Simulation summary

MnCoSn [I4mm] by HISS (remark: doubtful) => unit cell volume 99.88 Å³, number of formula units Z 2
RbGdSiS4 [P21] by PBE+U => volume of the unit cell (Z = 2) 377.6 Å³
spinel CuCr2Se4 by WC => volume of the conventional unit cell (Z = 8) 1104 Å³
InGaTiO5 [Pnma] by r2SCAN => cell volume V 354.9 Å³, number of atoms in the cell 32
C2H6Cl5SeTa [Cmc21] by r2SCAN+D3(BJ) => unit cell volume 1032 Å³, number of atoms in the cell 60
Sn4ZnTe5 [I4] by PBEsol => volume of the unit cell 585.9 Å³, number of atoms in the cell 20
ScLaZnIn [F-43m] by r2SCAN+SOC => unit cell volume 399.4 Å³, number of atoms in the cell 16
CdI2 [P42/nmc] by MACE-MPA-0+D3(BJ) (machine-learned potential) => volume of the conventional unit cell 237.3 Å³, number of atoms in the cell 6